Computed values

1. Ca2BeIrO6 (Pc): r2SCAN net magnetic moment 0.00 μB per formula unit
2. CuAsTeSe (Pnma): HSE06+D3 net magnetic moment 0.00 μB per formula unit
3. SrAl4 (I4/mmm): r²SCAN+rVV10 net magnetic moment 0.00 μB per formula unit
4. Ca32Ti7WN32 (P1): r²SCANh (remark: the magnetic order is undecided) net magnetic moment 2.00 μB per formula unit
5. Pd2SnS3 (P-3m1): r2SCAN net magnetic moment 0.59 μB per formula unit
6. Sr2FeAuS4 (Cmcm): r2SCAN net magnetic moment 0.00 μB per formula unit
7. CoPt (Pm-3m): LDA (remark: another spin order may be lower) net magnetic moment 2.12 μB per formula unit
8. Sr2RuSnO6 (I4/m): PBE (remark: another spin order may be lower) net magnetic moment 2.00 μB per formula unit
9. Ca5Pt2 (C2/c): r2SCAN net magnetic moment 0.00 μB per formula unit
10. vacancy-ordered double perovskite Rb2TeI6 (P4/mnc): r2SCAN net magnetic moment 0.00 μB per formula unit
11. NaCu2Sn (P-3m1): r²SCAN+rVV10 net magnetic moment 0.00 μB per formula unit
12. ErVC2 (R-3m): r2SCAN (remark: another spin order may be lower) net magnetic moment 2.99 μB per formula unit
13. Ba2GdNbO6 (barium gadolinium niobate) (I4/m): r2SCAN net magnetic moment 7.0 μB per formula unit
14. KNbN2 (P41212): r2SCAN net magnetic moment 0.00 μB per formula unit
15. Na2Ca(OH)2S·6H2O (P4mm): r²SCAN+rVV10 net magnetic moment 0.00 μB per formula unit
16. Co2PtCu (P4mm): WC (remark: another spin order may be lower) net magnetic moment 3.56 μB per formula unit
17. PbMoF6 (R-3m): MS-B86bl (remark: another spin order may be lower) net magnetic moment 2.0 μB per formula unit
18. rocksalt vanadium nitride (Fm-3m): LDA net magnetic moment 0.00 μB per formula unit
19. RhCo4 (C2/m): PBEsol (remark: another spin order may be lower) net magnetic moment 7.26 μB per formula unit
20. RbKCu4Si2 (P-6m2): r2SCAN net magnetic moment 0.00 μB per formula unit
21. Ba3Mn2O8 (R-3m): HSE06 (remark: other calculations of this phase find no net moment) net magnetic moment 4.00 μB per formula unit
22. CsGaH3 (R-3m): r2SCAN net magnetic moment 0.00 μB per formula unit
23. CsBaBi (Pnma): HSE06 net magnetic moment 0.00 μB per formula unit
24. CrGeTe3 (R-3): r2SCAN (remark: the magnetic order is undecided) net magnetic moment 3.0 μB per formula unit